{"formula": "Ba3CaRhO6", "sg": "R-3c, #167", "xc": "r2SCAN meta-GGA", "opposite-spin valence band edge below the VBM [eV]": 0.16, "opposite-spin CBM relative to the overall CBM [eV]": 2.22}
{"formula": "MgFeSi4O10", "sg": "P4/ncc, #130", "xc": "r²SCAN+U", "opposite-spin valence band edge below the VBM [eV]": 0.42, "opposite-spin CBM relative to the overall CBM [eV]": 0.05}
{"formula": "In3TiCl6", "sg": "P21/c, #14", "xc": "r²SCAN+U+rVV10", "opposite-spin valence band edge below the VBM [eV]": 0.33, "opposite-spin CBM relative to the overall CBM [eV]": 0.55}
{"formula": "molybdenum tetrabromide", "sg": "Cmc21, #36", "xc": "r²SCAN+U+rVV10", "opposite-spin valence band edge below the VBM [eV]": 0.41, "opposite-spin CBM relative to the overall CBM [eV]": 1.99}
{"formula": "Rb2TlUCl8", "sg": "P2/m", "xc": "r²SCAN+U", "opposite-spin valence band edge below the VBM [eV]": 0.00, "opposite-spin CBM relative to the overall CBM [eV]": 0.46}
{"formula": "Ca2RhPuO6", "sg": "P21/c, #14", "xc": "r²SCAN+U", "opposite-spin valence band edge below the VBM [eV]": 0.12, "opposite-spin CBM relative to the overall CBM [eV]": 0.83}
{"formula": "Y2NpPuO8", "sg": "P-1", "xc": "r²SCAN+U", "opposite-spin valence band edge below the VBM [eV]": 0.70, "opposite-spin CBM relative to the overall CBM [eV]": 1.04}
{"formula": "K3Np2O5F2", "sg": "Cmcm, #63", "xc": "r²SCAN+U", "opposite-spin valence band edge below the VBM [eV]": 0.08, "opposite-spin CBM relative to the overall CBM [eV]": 0.37}
{"formula": "Rb3Pb2US6", "sg": "C2/m", "xc": "r²SCAN+rVV10", "opposite-spin valence band edge below the VBM [eV]": 0.11, "opposite-spin CBM relative to the overall CBM [eV]": 0.32}
{"formula": "LaGa4Am3O12", "sg": "Pm, #6", "xc": "r2SCAN meta-GGA", "opposite-spin valence band edge below the VBM [eV]": 2.18, "opposite-spin CBM relative to the overall CBM [eV]": 2.04}
{"formula": "CsCrTiF6", "sg": "C2, #5", "xc": "r²SCAN+U", "opposite-spin valence band edge below the VBM [eV]": 5.08, "opposite-spin CBM relative to the overall CBM [eV]": 0.70}